Computed values

C2HfZr (I4_1/amd) was studied in DFT-r2SCAN, where its theoretical density equals 9.54 g/cm3, its ΔE vs. competing phases equals 4 meV atom⁻¹, its cohesive energy per atom equals 7.86 eV atom⁻¹ and its density of states at the Fermi energy equals 0.12 per eV per atom.

Sn2Ta3V3 (R32) was studied in DFT-r2SCAN, where its theoretical density equals 11.4 g/cm3.

Cd5S2SeTe2 (R3m) was studied in DFT-r2SCAN, where its theoretical density equals 5.349 g/cm3, its average nearest-neighbor distance ⟨dNN⟩ equals 2.647 Å, its lattice constant a equals 4.386 Å, its unit cell dimension c equals 53.68 Å and its ⟨d⟩ from the Cd site to its 4 NNs equals 2.691 Å.

Cu2PdSe (Cmcm) was studied in DFT-r2SCAN, where its theoretical density equals 8.38 g/cm3, its ΔE vs. competing phases equals 142 meV atom⁻¹, its cohesive energy per atom equals 3.67 eV atom⁻¹ and its density of states at the Fermi energy equals 0.17 per eV per atom.

NRhSc2 (P4mm) was studied in DFT-PBEsol, where its theoretical density equals 6.23 g/cm3, its ΔE vs. competing phases equals 62 meV atom⁻¹ and its density of states at the Fermi energy equals 0.21 per eV per atom.

TiFe3Al2 (P4/mmm) was studied in DFT-r2SCAN, where its theoretical density equals 6.05 g/cm3.

Within r2SCAN+rVV10, C4Hf8N3 (C2/m) is found to have a theoretical density of 13.14 g/cm3, a ΔE vs. competing phases of 1 meV atom⁻¹, a cohesive energy per atom of 8.05 eV atom⁻¹ and a density of states at the Fermi energy of 0.21 per eV per atom.

Within DFT-r2SCAN, Al6Au5Ga6Si (Cm) is found to have a theoretical density of 8.09 g/cm3, a ΔE vs. competing phases of 40 meV atom⁻¹, a cohesive energy per atom of 3.63 eV atom⁻¹ and a density of states at the Fermi energy of 0.24 per eV per atom.

Within r2SCAN+rVV10, K18P5Sb (P-6m2) is found to have a theoretical density of 1.91 g/cm3, a ΔE vs. competing phases of 8 meV atom⁻¹ and a cohesive energy per atom of 1.94 eV atom⁻¹.

Within r2SCAN+U, AlFeLa2O6 (P2_1/c) is found to have a theoretical density of 6.55 g/cm3 and a ΔE vs. competing phases of 21 meV atom⁻¹.

Au3PbSn2 (R32) was studied in DFT-r2SCAN, where its theoretical density equals 12.01 g/cm3, its average nearest-neighbor distance ⟨dNN⟩ equals 2.837 Å, its lattice constant a equals 7.661 Å and its ⟨d⟩ from the Au site to its 8 NNs equals 2.893 Å.

Within DFT-r2SCAN, B15Co71Hf14 amorphous alloy (remark: a learned potential made the glass) is found to have a mass per unit volume of 9.98 g/cm3.

Within DFT-r2SCAN, AgGa2Mg6 (P-62m) is found to have a theoretical density of 3.706 g/cm3, an average nearest-neighbor distance ⟨dNN⟩ of 2.857 Å and a ⟨d⟩ from the Ag site to its 11 NNs of 2.918 Å.

Within DFT-r2SCAN, Al2CrIr (Fm-3m) is found to have a theoretical density of 9.01 g/cm3.

a-Zr0.6Y0.4O1.8 was studied in r2SCAN+rVV10 (remark: a learned potential made the glass), where its density (d) equals 5.392 g/cm3, its Young's modulus equals 128.245 GPa, its average cation coordination number equals 6.495, its average nearest-neighbor bond length equals 2.203 Å and its energy of formation equals -3.746 eV atom⁻¹.

a-Bi0.6Ba0.4O1.3 was studied in r2SCAN+rVV10 (remark: a learned potential made the glass), where its density (d) equals 6.774 g/cm3, its Young's modulus equals 31.198 GPa, its average cation coordination number equals 5.012, its average nearest-neighbor bond length equals 2.453 Å and its energy of formation equals -1.875 eV atom⁻¹.